{"compound": "BaSrZr2O6", "space_group": "R3m", "method": "PBEsol", "volume of the unit cell (hexagonal axes) [Å³]": 432.2, "number of formula units Z": 3, "volume per atom [Å³]": 14.41}
{"compound": "Pb(HCO2)(OH)", "space_group": "#2", "method": "r²SCAN", "conventional cell volume (14 atoms) [Å³]": 176.0}
{"compound": "Br6 Co2 Pd1", "space_group": "#15", "method": "r²SCAN+U+rVV10", "unit cell volume [Å³]": 975.2, "number of formula units Z": 4}
{"compound": "bcc iron", "method": "PET-OMat-S (machine-learned potential)", "volume of the unit cell (2 atoms) [Å³]": 22.77}
{"compound": "C1 Na1 Np1 O5", "space_group": "#31", "method": "PBEsol", "unit cell volume (16 atoms) [Å³]": 229.8}
{"compound": "La1 Si1 Te3", "space_group": "#162", "method": "MACE-MPA-0+D3(BJ) (machine-learned potential)", "unit cell volume (10 atoms) [Å³]": 343.1, "volume per atom [Å³]": 34.31}
{"compound": "tetragonal strontium carbide", "method": "AM05", "unit cell volume (6 atoms) [Å³]": 112.8}
{"compound": "Ca1 Pd2 Zn2", "space_group": "#139", "method": "PBEsol", "volume of the conventional unit cell (Z = 2) [Å³]": 182.7}